DFT results

GaTi4N3 (gallium titanium nitride) (P63/mmc, No. 194), (10-11) facet
functional: r²SCAN
E_surf: 2.08 J m-2

intermetallic TaVPt6 (P4/mmm, No. 123)
functional: r²SCAN
Vzz(Ta): -1.86 ×10²¹ V/m²
asymmetry parameter of the electric field gradient at Ta: 0.00
absolute value of the nuclear quadrupole coupling constant of tantalum: 143 MHz
highest ν_NQR(Ta): 30.5 MHz
Vzz(V): 1.74 ×10²¹ V/m²
asymmetry parameter of the electric field gradient at V: 0.00

intermetallic Mg3HfIn4 (I4/mmm, No. 139)
functional: r²SCAN
real permittivity ε′ at 633 nm: -5.9
imaginary part of the dielectric function at 633 nm: 33

NiSi2(111)–Ti(0001) interface
functional: r²SCAN+rVV10
remark: this method failed its lab check
reversible work per unit area to separate the interface into two free surfaces: 3.89 J m-2
metal–substrate work of adhesion Wa (not exceeding 2σ_metal): 3.89 J m-2
Young contact angle θY: 52 deg

intermetallic Sr6Au2Ga (Fmmm, No. 69)
functional: r²SCAN+rVV10
average Bader volume of Sr: 29.0 Å³
average Bader volume of Au: 49.8 Å³
average Bader volume of Ga: 48.4 Å³

Br3Cl3GeLiNaPb (R3, No. 146), 2 + 2 superlattice
functional: r²SCAN
formation energy from the elements: -1.39 eV/atom

intermetallic LaGaAl (P-6m2, No. 187)
functional: r²SCAN
average QTAIM charge of La: 1.43 e
average QTAIM charge of Ga: -2.01 e
average QTAIM charge of Al: 0.58 e

Bi2In2Se5 (bismuth indium selenide) (P-3m1, No. 164)
functional: r²SCAN+rVV10
N(EF) including spin-orbit coupling: 0.22 per eV per atom

LiCa2InGe2 (lithium calcium indium germanide) (Pnma, No. 62)
functional: r²SCAN
energy above the convex hull: 0.0 meV/atom
cohesive energy (E_coh): 3.33 eV/atom
mass per unit volume: 4.28 g/cm3

intermetallic V3Ru3Ir2 (Pmmm, No. 47)
functional: r²SCAN
electronic DOS at the Fermi energy: 0.89 per eV per atom

La4Ti5Si4O22 (C2/m), (001) surface
functional: r²SCAN
E_surf: 1.43 J m-2

Cu4O4STe (P213, No. 198)
functional: r²SCAN+rVV10
formation energy from the elements: -0.66 eV/atom

CoNiSi2 (cobalt nickel silicide) (Pmc21, No. 26), -0.5% biaxial strain in the (001) plane
functional: r²SCAN
cell length a: 3.102 Å
b-axis length: 5.746 Å
cell length c: 5.202 Å
mass per unit volume: 6.226 g/cm3
nearest-neighbor distance averaged over all atoms: 2.256 Å
distance from silicon to the closest atom in its first coordination shell: 2.242 Å

intermetallic MgLaY (I4mm, No. 107)
functional: OFR2
density of states within about 0.2 eV of the Fermi energy: 1.337 states/eV per atom
average Fermi velocity: 2.047 10⁵ m/s

Ca11AlSb9 (calcium aluminum antimonide) (Iba2, No. 45)
functional: HSE
computed direct gap Eg^dir: 1.48 eV
computed Eg (with SOC): 1.35 eV
computed smallest same-k valence-to-conduction gap with SOC: 1.43 eV

CsMnAs (P4/nmm)
functional: r²SCAN+rVV10
volume: 28.2 A^3/atom